We ran PET-OMat-S (machine-learned potential) on dimercury oxide in Pn3̄m, No. 224 and found that its unit cell volume (Z = 2) is 147.8 Å³.
We ran vdW-DF-C09 on tantalum dioxide fluoride in Imma, No. 74 and found that its cell volume (Z = 4) is 243.3 Å³.
When FeRu₃Si₄ in Im3̄m, No. 229 is calculated with DFT-PBEsol, the cell volume V is 190.4 Å³, the number of formula units Z is 2 and the volume per atom is 11.90 Å³.
We ran DFT-r2SCAN on Co₃Be in P4/mmm, No. 123 and found that its unit cell volume (4 atoms) is 39.56 Å³.
We ran DFT-r2SCAN on La₂In₂Sn in C2/m, No. 12 and found that its cell volume is 617.4 Å³ and its number of atoms in the cell is 20.
We ran DFT-r2SCAN on W₂RuSi₃ in Pma2, No. 28 and found that its unit cell volume is 973.4 Å³ and its number of atoms in the cell is 72.
We ran DFT-r2SCAN on Zr6CN2 in P-31m and found that its cell volume V is 150.0 Å³, its number of formula units Z is 1 and its volume per atom is 16.67 Å³.
When GaB₁₂C₂ in R3̄m, No. 166 is calculated with DFT-PBEsol, the conventional cell volume (hexagonal axes, Z = 3) is 350.7 Å³.
We ran DFT (LDA) on Mo₄S₃Se₃Te₂ in Pm, No. 6 and found that its unit-cell volume (12 atoms) is 236.9 Å³ and its volume per atom is 19.74 Å³.
We ran r²SCAN+U on Cu₂NiGeO₅ in C2/m, No. 12 and found that its unit cell volume (36 atoms) is 423.4 Å³ and its volume per atom is 11.76 Å³.
We ran DFT-r2SCAN on TiGa2 in Cmmm (remark: doubtful: the cells may differ in a second way, such as a distortion that only some of them made, so their differences needn't come from the stated change) and found that its unit cell volume is 93.59 Å³ and its number of atoms in the cell is 6.
We ran DFT-r2SCAN on Pt₂CuAl in Cmmm, No. 65 and found that its volume of the unit cell is 110.5 Å³ and its number of formula units Z is 2.
We ran DFT-PBEsol on HfTa₃WC₅ in Imm2, No. 44 and found that its unit cell volume is 220.6 Å³, its number of atoms in the cell is 20 and its volume per atom is 11.03 Å³.
When SiS2 in I4/mcm is calculated with HSE06+D3, the unit cell volume is 344.3 Å³ and the number of atoms in the cell is 12.
When HfZrO4 in Pc is calculated with PET-OMat-S (machine-learned potential), the volume of the unit cell is 137.0 Å³, the number of atoms in the cell is 12 and the volume per atom is 11.42 Å³.
When K2CoF6 in Fm-3m is calculated with CHGNet 0.3.0 (machine-learned potential), the unit cell volume is 570.9 Å³ and the number of atoms in the cell is 36.
When tungsten sulfide selenide in Pnnm, No. 58 is calculated with DFT-r2SCAN, the volume of the conventional unit cell is 245.4 Å³, the number of atoms in the cell is 12 and the volume per atom is 20.45 Å³.
When SrAl₄ in I4/mmm, No. 139 is calculated with DFT-PBEsol, the unit cell volume (10 atoms) is 217.6 Å³ and the volume per atom is 21.76 Å³.
When Bi2O2(SeO3) in Cmc21 is calculated with DFT-r2SCAN, the volume of the conventional unit cell (32 atoms) is 489.3 Å³.
We ran DFT-r2SCAN on Ho₄Ga₂AlSi₂ in Amm2, No. 38 and found that its volume of the unit cell is 765.7 Å³ and its number of formula units Z is 4.
We ran SevenNet-l3i5 (machine-learned potential) on CuCoNi in I4mm and found that its volume of the conventional unit cell is 66.82 Å³, its number of atoms in the cell is 6 and its volume per atom is 11.14 Å³.
We ran r²SCAN+U on NaCa₂Fe₂O₅ in P1, No. 1 and found that its unit cell volume is 235.4 Å³ and its number of atoms in the cell is 20.
When Pb₄SnPoS₄ in R3m, No. 160 is calculated with r²SCAN+rVV10, the volume of the unit cell (hexagonal axes) is 828.3 Å³ and the number of atoms in the cell is 30.
We ran DFT-PBE on Ni₆AlSi₂ in P6̄2m, No. 189 and found that its volume of the unit cell (9 atoms) is 101.5 Å³.
We ran DFT-PBEsol on MgTe in Fm-3m and found that its volume of the unit cell (8 atoms) is 206.1 Å³.
When In₃AlSbPAs₂ in Cm, No. 8 is calculated with DFT-PBEsol, the unit cell volume is 439.6 Å³, the number of atoms in the cell is 16 and the volume per atom is 27.48 Å³.
We ran DFT-PBEsol on hexagonal moly disilicide and found that its volume of the unit cell (Z = 3) is 119.4 Å³ and its volume per atom is 13.27 Å³.
When Ba3Sr2Ti5O15 in C2/m is calculated with SCAN, the unit cell volume is 617.5 Å³ and the number of formula units Z is 2.
We ran rev-vdW-DF2 on LuNiC₂ in Amm2, No. 38 and found that its unit cell volume (8 atoms) is 91.44 Å³.
When NbMoCSi in Pmn2₁, No. 31 is calculated with AM05, the unit cell volume (Z = 2) is 103.3 Å³ and the volume per atom is 12.91 Å³.
When Hg2CuTi-type Ti₂CoGa is calculated with DFT (LDA), the unit-cell volume (Z = 4) is 211.1 Å³.
When WMo₃S₆Se₂ in Pm, No. 6 is calculated with PBE+D3(BJ), the unit-cell volume is 215.5 Å³, the number of formula units Z is 1 and the volume per atom is 17.96 Å³.